Within r²SCAN, Sr2RhSbO6 [P21/c, monoclinic] is found to have a B_0 of 166 GPa.

PtSnS4 [P2/m, monoclinic] was studied in r2SCAN+rVV10, where its B_0 equals 43 GPa.

Within r²SCAN, cubic sodium chlorate is found to have a B_0 of 31 GPa. Measurements on it find a bulk modulus of 25.89 GPa (cubic, 298 K, adiabatic, from single-crystal constants, resonance).

La6Ir2Pt [P-31m, trigonal] was studied in r²SCAN, where its B_0 equals 54 GPa.

Within r²SCAN, Pr3Co3Ga [Cmcm, orthorhombic] is found to have a B_0 of 67 GPa.

Within r²SCAN, Ba3Pt8Zn [R3m, rhombohedral] is found to have a B_0 of 113 GPa.

Within r²SCAN, B2 ScPd is found to have a B_0 of 122 GPa.

Within GGA-PBEsol, MgPt5 [Cmmm, orthorhombic] is found to have a B_0 of 235 GPa.

Within MACE-MPA-0 (machine-learned potential), Ti4PdAg3 [P4/mmm] is found to have a B_0 of 123 GPa.

Within r²SCAN, Nb2NiBi [P21/m, monoclinic] is found to have a B_0 of 142 GPa.

Within HSE, WNb3C2N2 [P3m1, trigonal] is found to have a B_0 of 346 GPa.

Ba3MgTaNbO9 [P3m1, trigonal] was studied in r²SCAN, where its B_0 equals 144 GPa.